Crystal, Symmetry, Case, Functional, Remark, Result
Sr₂Cu₂CoAlO₇, "Ima2, #46", -, DFT-HSE06, -, highest Co on-site moment magnitude within atom-centered spheres 2.85 μ_B; highest Cu on-site moment magnitude within atom-centered spheres 0.70 μ_B; highest O on-site moment magnitude within atom-centered spheres 0.22 μ_B
Cs2Pa3IrO12, C2/m, -, DFT-HSE06, -, calculated min. direct gap 1.21 eV
Cs4Bi2CuCl12, C2/m, -, r²SCAN+rVV10, -, energy above the ground-state hull 1 meV per atom; cohesive energy 3.19 eV per atom; density 4.14 g/cm3; formation energy with SOC -1.670 eV per atom
MgPd5Si2, Immm, -, DFT-r2SCAN, -, "L* (CIELAB colour) 80; CIELAB a* (+ red, − green) -1; CIELAB b* (+ yellow, − blue) 0.00; metric chroma C*ab 1"
SrHg₂O₂Cl₂, "P2₁/c, #14", "hydrogen interstitial defect (Hᵢ), equilibrated with the crystal's decomposition phases", r²SCAN with HSE06 band edges, further charges may be stable, formation energy at the VBM for charge state +1 -1.03 eV; formation energy at the VBM for charge state -1 4.55 eV
CaIrO3, R-3, "(0001) surface, 9.7 Å film", optB88-vdW, -, magnetic moment per atom 0.2 Bohr magnetons per atom
indium monoselenide (0001) [P6₃/mmc]/yttrium oxide (110) [Ia3̄] interface, -, -, r²SCAN+rVV10, -, work of interfacial separation 0.381 J/m²; minimum distance across the interface d_min 2.97 Å; potential step due to the interface dipole 0.349 eV
lithium copper pyrophosphate (Li₂CuP₂O₇), "C2/c, #15", -, DFT-r2SCAN, -, per-axis rms displacement of Li atoms from equilibrium at 0 K 0.082 Å; per-axis rms displacement of Cu atoms from equilibrium at 0 K 0.045 Å; per-axis rms displacement of P atoms from equilibrium at 0 K 0.042 Å; per-axis rms displacement of O atoms from equilibrium at 0 K 0.061 Å
RuOCl₂, "Immm, #71", absolute temperature 600 K, r²SCAN+rVV10, "These force constants put the top of the spectrum at 860 cm⁻¹, where frozen waves give 912, so the fit is doubtful", median free path ℓ of the phonons that carry heat 31 nm; median vg of heat-carrying phonons 3.8 km/s; τ_median of heat-conducting phonons 6.9 ps
CaPt₃Ge (calcium platinum germanide), "P4mm, #99", -, DFT-r2SCAN, -, Ca 3d projected DOS at the Fermi level (states/eV per Ca atom) 0.13; Pt 5d projected DOS at the Fermi level (states/eV per Pt atom) 0.16; Ge 4s projected DOS at the Fermi level (states/eV per Ge atom) 0.041; Ge 4p projected DOS at the Fermi level (states/eV per Ge atom) 0.20
Li₂SnTeO₆, "Pnn2, #34", -, DFT-r2SCAN, -, r.m.s. amplitude of vibration of tellurium parallel to the a axis at 298 K 0.064 Å; u_rms(Te) along b at 298 K 0.053 Å; u_rms of Te along c at 298 K 0.055 Å; r.m.s. amplitude of vibration of oxygen parallel to the a axis at 298 K 0.086 Å; u_rms(O) along b at 298 K 0.075 Å; u_rms of O along c at 298 K 0.083 Å
arsenopyrite-type FeAsSe, -, -, DFT-r2SCAN, -, iron electric field gradient (Vzz) -5.51 ×10²¹ V/m²; quadrupole asymmetry parameter for iron 0.28; arsenic electric field gradient (Vzz) 24.1 ×10²¹ V/m²; quadrupole asymmetry parameter for arsenic 0.28; As quadrupolar coupling magnitude 182 MHz; maximum arsenic nuclear quadrupole resonance (NQR) frequency 92.0 MHz
2D heterostructure In2Se3-tet/PtSeTe, -, -, r²SCAN+rVV10, -, areal binding energy 13.22 meV Å⁻²; d_interlayer 3.635 Å; interface dipole barrier 0.018 eV
Ta3N5, Cmcm, +6.75% shear strain between [001] and [010], DFT-PBEsol, -, strain energy per atom 22.12 meV per atom; tangential stress 8.177 GPa
BaPdS₂ (barium palladium sulfide), "Cmcm, #63", -, r²SCAN with spin–orbit coupling, "The undoped crystal's own electrons and holes change the coefficient by 10 μV/K or more up to 10¹⁸ per cm³ at 300 K, up to 10¹⁹ at 600 K and up to 10²⁰ at 900 K, and the second set's often at heavier doping and lower temperature too. Those values, of which some even have their sign reversed, hang on the gap, and on giving electrons and holes the same relaxation time. r2SCAN usually makes a gap too narrow. HSE06 gives these bands a gap of 1.19 eV", Seebeck coefficient S of the undoped material at 300 K -180 μV K⁻¹; Seebeck coefficient S of the undoped material at 600 K -118 μV K⁻¹; Seebeck coefficient S of the undoped material at 900 K -115 μV K⁻¹
HfZrAu4, P4/mmm, -, DFT-r2SCAN, -, B 161 GPa
Sc4Te5S, C2/m, at 300 K, r²SCAN+rVV10, "metallic, and in good metals electrons carry most of the heat; the lattice part leaves out scattering by electrons, so may be too high", phononic part of the thermal conductivity for heat flow along the crystallographic a axis 2.2 W/m·K; κ_lat (b axis) 3.6 W/m·K; κph ∥ c 1.7 W/m·K
CaPtInGa, Cmc21, -, DFT-r2SCAN, -, σ_abs/V for a small spherical nanoparticle in water at λ = 400–700 nm 19 μm²/μm³; σ_abs/V for a small spherical nanoparticle in water at λ = 700–1350 nm 6.0 μm²/μm³
Ba₂FePbS₆ (barium iron lead sulfide), "P4/mmm, #123", -, DFT-r2SCAN, -, density of states within about 0.2 eV of the Fermi energy 0.518 states/eV per atom; spin polarisation in the vicinity of the Fermi level -20.07 %; largest atomic spin magnetic moment 3.198 μ_B
intermetallic Fe₂Pd₅Au₂, "C2/m, #12", -, DFT-r2SCAN, "metallic, and in good metals electrons carry most of the heat", B/G ratio 3.46; longitudinal wave speed cL 4.31 km/s; shear wave velocity 1.97 km/s; Debye-averaged speed of sound 2.22 km/s; Debye temperature 268 K; minimum lattice contribution to the thermal conductivity 0.75 W/m·K
CsCaSbCl₆, "P312, #149", -, PBEsol+D3(BJ), -, calculated smallest direct gap 3.542 eV
C₁₃H₈ClNO₄, "Cc, #9", -, r²SCAN+rVV10, -, electron m* at 4° relative to the a–b plane normal 3.0 mₑ; electron effective mass along the b axis 19 mₑ; electron effective mass at 4° from the a axis 33 mₑ
Y3MgNi2, P4/mmm, -, DFT-r2SCAN, -, imaginary part of the interband dielectric function at 3 eV 9.6; imaginary part of the interband dielectric function at 5 eV 8.4
Cs₃PuF₇ (cesium plutonium fluoride), "Cm, #8", -, DFT-r2SCAN, -, net magnetization 0.17 T
Sr₂MgRhO₆ (strontium magnesium rhodium oxide), "I4/m, #87", "(110) face, Sr₂O₂ termination above O, from the bulk band edges", DFT-r2SCAN, -, CBM depth below vacuum 4.2 eV
Fr₂AmB₂O₇, "C2/c, #15", -, DFT-r2SCAN, -, "number of electrons in occupied 6d states per Am atom 1.6; americium 6d band centre (filled states only, valence band top at zero) -4.20 eV; number of electrons in occupied 5f states per Am atom 5.8; americium 5f band centre (filled states only, valence band top at zero) -2.01 eV; number of electrons in occupied 2p states per B atom 1.1; boron 2p band centre (filled states only, valence band top at zero) -4.50 eV"
NaTi₃W₂Fe₂Co₃As₆, "P3m1, #156", -, DFT-r2SCAN, -, magnetic moment per atom 0.0 Bohr magnetons per atom
TiFe2Al5, I4/mmm, -, DFT-r2SCAN, -, imaginary part of the interband dielectric function at 0.5 eV 47; imaginary part of the interband dielectric function at 0.75 eV 39; imaginary part of the interband dielectric function at 1 eV 34; imaginary part of the interband dielectric function at 1.25 eV 31; imaginary part of the interband dielectric function at 1.5 eV 27; imaginary part of the interband dielectric function at 2 eV 25
MnMo₂O₈ (manganese molybdenum oxide), "P1̄, #2", absolute temperature 300 K, r²SCAN+U+rVV10, -, intragrain lattice thermal conductivity along a for a grain size of 100 nm 5.6 W/m·K; κL along b in a single 100 nm grain 9.2 W/m·K; phonon thermal conductivity in the c direction inside one 100 nm grain 2.9 W/m·K
SrAg₂ZnF₈ (strontium silver zinc fluoride), "P1̄, #2", -, DFT-r2SCAN, -, hole effective mass mh* at 5° to the [11̄0] axis 4.6 mₑ; hole effective mass mh* at 21° to the [110] axis 12 mₑ; valence-band hole effective mass at an angle of 14° to c 30 mₑ
Ag2FeF5, Immm, -, DFT-HSE06, -, calculated min. direct gap 3.48 eV
SrPdIn3Ga, Cm, "-1.5% uniaxial strain along [010], other dimensions held", DFT-r2SCAN, -, average nearest-neighbor distance ⟨dNN⟩ 2.811 Å; shortest Pd nearest-neighbour distance 2.534 Å; distance from palladium to the furthest atom in its first coordination sphere 2.808 Å